First-principles data

Formula  Symmetry  Functional  Result
C₄H₈Cl₃NO  Cc  r2SCAN+rVV10  mean Bader basin volume (C) 8.2 Å³; mean Bader basin volume (H) 6.4 Å³; mean Bader basin volume (O) 17.5 Å³; mean Bader basin volume (N) 11.2 Å³; mean Bader basin volume (Cl) 29.5 Å³
InMg₃Ba₄  P4/mmm  DFT (r2SCAN)  mean Bader basin volume (Ba) 35.2 Å³; mean Bader basin volume (Mg) 46.2 Å³; mean Bader basin volume (In) 48.8 Å³
Au₅Cu₂Pd₅  C2/m  DFT (r2SCAN)  mean Bader basin volume (Pd) 15.2 Å³; mean Bader basin volume (Cu) 11.2 Å³; mean Bader basin volume (Au) 17.4 Å³
RhCoTe₄  P2/m  r2SCAN+rVV10  mean Bader basin volume (Co) 12.2 Å³; mean Bader basin volume (Rh) 17.7 Å³; mean Bader basin volume (Te) 27.5 Å³
TaTi₃Se₈  R3̄m  r2SCAN+rVV10  mean Bader basin volume (Ti) 9.6 Å³; mean Bader basin volume (Ta) 13.2 Å³; mean Bader basin volume (Se) 28.8 Å³
Ga5O7(OH)  P63mc  DFT (r2SCAN)  mean Bader basin volume (Ga) 7.3 Å³; mean Bader basin volume (O) 11.9 Å³; mean Bader basin volume (H) 1.6 Å³
MoCs₂Br₂Cl₄  I4/mmm  r2SCAN+U+rVV10  mean Bader basin volume (Cs) 35.9 Å³; mean Bader basin volume (Mo) 12.7 Å³; mean Bader basin volume (Br) 35.8 Å³; mean Bader basin volume (Cl) 30.8 Å³
AlZn₃Hf₂  Pmm2  DFT (r2SCAN)  mean Bader basin volume (Hf) 15.8 Å³; mean Bader basin volume (Zn) 18.1 Å³; mean Bader basin volume (Al) 14.2 Å³
GaCr3N2  Cmcm  DFT (r2SCAN)  mean Bader basin volume (Ga) 17.3 Å³; mean Bader basin volume (Cr) 9.1 Å³; mean Bader basin volume (N) 9.9 Å³
TbLi₃As₂  P3̄m1  DFT (r2SCAN)  mean Bader basin volume (Li) 3.5 Å³; mean Bader basin volume (Tb) 17.8 Å³; mean Bader basin volume (As) 38.3 Å³
Sc4Ru3Al  P4/mmm  DFT (r2SCAN)  mean Bader basin volume (Sc) 10.5 Å³; mean Bader basin volume (Ru) 24.5 Å³; mean Bader basin volume (Al) 20.8 Å³
Au₄AgPd₃  I4/mmm  DFT (r2SCAN)  mean Bader basin volume (Pd) 15.4 Å³; mean Bader basin volume (Ag) 14.9 Å³; mean Bader basin volume (Au) 17.6 Å³
Ga₃Zn₃Mg₂  Pmmm  DFT (r2SCAN)  mean Bader basin volume (Mg) 6.0 Å³; mean Bader basin volume (Zn) 18.7 Å³; mean Bader basin volume (Ga) 21.6 Å³
LiGeTe2  P-1  r2SCAN+rVV10  mean Bader basin volume (Li) 4.3 Å³; mean Bader basin volume (Ge) 19.5 Å³; mean Bader basin volume (Te) 44.7 Å³
Cs6InAs3  P21/m  r2SCAN+rVV10  mean Bader basin volume (Cs) 37.7 Å³; mean Bader basin volume (In) 27.7 Å³; mean Bader basin volume (As) 45.4 Å³
SrRuSi2  P21/m  DFT (r2SCAN)  mean Bader basin volume (Sr) 17.7 Å³; mean Bader basin volume (Ru) 21.6 Å³; mean Bader basin volume (Si) 18.9 Å³
Zr₂ON₂  C2  DFT (r2SCAN)  mean Bader basin volume (Zr) 10.9 Å³; mean Bader basin volume (O) 13.4 Å³; mean Bader basin volume (N) 14.6 Å³
FeNi₈S₈  Fm3̄m  DFT (r2SCAN)  mean Bader basin volume (Ni) 11.0 Å³; mean Bader basin volume (Fe) 10.7 Å³; mean Bader basin volume (S) 18.8 Å³
OsLa₆NaI₁₂  R3̄  r2SCAN+rVV10  mean Bader basin volume (Na) 10.0 Å³; mean Bader basin volume (La) 23.9 Å³; mean Bader basin volume (Os) 38.0 Å³; mean Bader basin volume (I) 52.1 Å³
Ta2VC2  R-3m  DFT (r2SCAN)  mean Bader basin volume (Ta) 14.7 Å³; mean Bader basin volume (V) 7.9 Å³; mean Bader basin volume (C) 11.0 Å³
L21 InAg₂La  -  DFT (r2SCAN)  mean Bader basin volume (La) 21.8 Å³; mean Bader basin volume (Ag) 23.4 Å³; mean Bader basin volume (In) 24.7 Å³
Sc4Ni2Sn5  P2/m  DFT (r2SCAN)  mean Bader basin volume (Sc) 11.8 Å³; mean Bader basin volume (Ni) 18.8 Å³; mean Bader basin volume (Sn) 28.3 Å³
HfAg₂Te₃  P2₁/m  r2SCAN+rVV10  mean Bader basin volume (Ag) 20.7 Å³; mean Bader basin volume (Hf) 15.3 Å³; mean Bader basin volume (Te) 38.0 Å³
SnBi₂Ag₃Te₆  C2/m  r2SCAN+rVV10  mean Bader basin volume (Ag) 20.6 Å³; mean Bader basin volume (Bi) 26.6 Å³; mean Bader basin volume (Sn) 24.2 Å³; mean Bader basin volume (Te) 33.6 Å³
InZr2(PO4)3  R-3c  DFT (r2SCAN)  mean Bader basin volume (In) 30.5 Å³; mean Bader basin volume (Zr) 10.0 Å³; mean Bader basin volume (P) 2.8 Å³; mean Bader basin volume (O) 16.9 Å³
ScCaAs  P4/nmm  DFT (r2SCAN)  mean Bader basin volume (Ca) 15.1 Å³; mean Bader basin volume (Sc) 17.2 Å³; mean Bader basin volume (As) 38.1 Å³
AgMnTe2  Ibam  r2SCAN+rVV10  mean Bader basin volume (Ag) 21.7 Å³; mean Bader basin volume (Mn) 14.3 Å³; mean Bader basin volume (Te) 37.0 Å³
InGeS₃  P3̄1m  r2SCAN+rVV10  mean Bader basin volume (In) 15.5 Å³; mean Bader basin volume (Ge) 14.1 Å³; mean Bader basin volume (S) 27.6 Å³
Mn(IO₃)₂ (manganese iodate)  P2₁  DFT (r2SCAN)  mean Bader basin volume (Mn) 9.8 Å³; mean Bader basin volume (I) 17.1 Å³; mean Bader basin volume (O) 15.8 Å³
Au₂HgSe₂  C2/m  r2SCAN+rVV10  mean Bader basin volume (Hg) 24.4 Å³; mean Bader basin volume (Au) 27.6 Å³; mean Bader basin volume (Se) 24.8 Å³
ZnGa₂Te₄ (zinc gallium telluride)  P4̄2m  r2SCAN+rVV10  mean Bader basin volume (Zn) 17.0 Å³; mean Bader basin volume (Ga) 18.2 Å³; mean Bader basin volume (Te) 39.0 Å³
InZnSr₂N  P2₁/m  r2SCAN+rVV10  mean Bader basin volume (Sr) 20.5 Å³; mean Bader basin volume (Zn) 23.0 Å³; mean Bader basin volume (In) 43.8 Å³; mean Bader basin volume (N) 18.9 Å³